DFT results

Task: estimate the r2SCAN+SOC result for tetragonal K2MoF5 (potassium molybdenum fluoride) in P4/mmm, #123 (remark: not the ground state; doubtful).
Answer: harmonic average of the effective mass of holes over crystal directions 2.708 m₀